Simulation summary

Crystal	Space group	System	Functional	Remark	Result
WLaBaLiO₆	Pc, No. 7	ion: O, by: vacancy, directions: 1	HSE06 (on a learned potential's structures, which DFT didn't relax again where its forces were small, with any size correction from that potential's own relaxations, and in HSE06's lattice)	-	activation energy for oxygen migration by the vacancy mechanism along the most favourable path, calculated with HSE06 1.29 eV
Al₅C₃N	P6₃mc, No. 186	under uniaxial strain of +1% in the [11-20] direction	PET-OMAD-S (machine-learned potential)	-	ΔE vs. the undeformed cell 0.864 meV/atom; applied uniaxial stress (σ > 0 for tension) 2.463 GPa
Cs2HfF6	Fm-3m	-	DFT (LDA)	-	frequency of the lowest Γ-point optical mode (negative values denote imaginary frequencies) 66.53 cm-1
Tl2HgBe2F8	R-3m	-	r2SCAN+rVV10	-	electron effective mass in the ab plane 1.7 m_e; me* along c 8.4 m_e
hexagonal barium aluminate	P6₃, No. 173	interstitial Ba	r2SCAN with HSE06 band edges	further charges may be stable	unpaired electron count at charge +2 0.00; unpaired electron count at charge +1 1
NiPd₃Mo	C2/c, No. 15	-	EAM (force field)	-	cell volume per atom 14.7 A^3/atom
TiSr₂O₃F₂	P4/nmm, No. 129	-	DFT-r2SCAN	-	F_vib including zero-point energy at 50 K 55 meV/atom; F_vib including zero-point energy at 100 K 52 meV/atom; F_vib including zero-point energy at 200 K 41 meV/atom; F_vib including zero-point energy at 298 K 20 meV/atom; F_vib including zero-point energy at 600 K -81 meV/atom; F_vib including zero-point energy at 1000 K -271 meV/atom
Mo₂Ge₃Te	Cm, No. 8	-	DFT-HSE06	-	mass density 8.40 g/cc; decomposition energy (negative if stable) 207 meV/atom